Computed values

formula & symmetry & method & result \\
\hline
monoclinic Pb$_4$Sn$_4$S$_2$TeSe$_5$ & Pm & DFT (PBEsol) & cell volume (16 atoms) 435.6 Å³ \\
hexagonal B$_2$NAs & P-6m2 & DFT-LDA & cell volume (Z = 1) 51.25 Å³; volume per atom 12.81 Å³ \\
rhombohedral hafnium tantalum silicide HfTaSi$_2$ & R-3m & DFT (PBEsol) & cell volume (hexagonal axes) 210.4 Å³; number of atoms in the cell 12 \\
Ta2Nb2VC5 & R3m & DFT (PBEsol) & cell volume (hexagonal axes) 316.9 Å³; number of formula units Z 3 \\
rhombohedral ordered Zr$_{0.5}$Ti$_{0.5}$C & R-3m & DFT (PBEsol) & cell volume (hexagonal axes) 135.9 Å³; number of atoms in the cell 12 \\
BaCu2Ga & R-3m & DFT-LDA & cell volume (hexagonal axes, Z = 3) 254.6 Å³ \\
monoclinic SnGeS$_3$ & P2$_1$/c & SCAN & cell volume (20 atoms) 522.2 Å³; volume per atom 26.11 Å³ \\
hexagonal aluminum oxide Al$_2$O$_3$ & P6$_3$/mmc & MACE-MPA-0+D3(BJ) (machine-learned potential) & cell volume (Z = 2) 91.47 Å³ \\
monoclinic Sr-Ag-Al compound Sr$_2$Ag$_3$Al & Cm & r²SCAN+SOC & cell volume (Z = 2) 304.2 Å³ \\
trigonal Ca-La-Sc compound CaLa$_2$Sc & P-3m1 & DFT (PBE) & cell volume (Z = 1) 140.1 Å³ \\
tetragonal rubidium platinum hydride Rb$_2$PtH$_4$ & I4/mmm & PET-MAD-S 1.6 (machine-learned potential) & cell volume 293.8 Å³; number of formula units Z 2 \\
monoclinic bismuth tantalum molybdenum sulfide BiTaMo$_2$S$_6$ & C2/m & optB86b-vdW & cell volume 805.2 Å³; number of atoms in the cell 40 \\
trigonal lanthanum copper sulfide LaCuS$_2$ & P3m1 & DFT (PBEsol) & cell volume 87.05 Å³; number of atoms in the cell 4; volume per atom 21.76 Å³ \\
triclinic Ba$_2$CuMn(P$_2$O$_7$)$_2$ & P1 & r²SCAN+U & cell volume (22 atoms) 289.7 Å³; volume per atom 13.17 Å³ \\
Ta3PdSe & P4/nmm & DFT (PBE) & cell volume (10 atoms) 191.0 Å³ \\
cubic Li-Ag compound Li$_3$Ag & Fm-3m & AM05 & cell volume 260.5 Å³; number of atoms in the cell 16 \\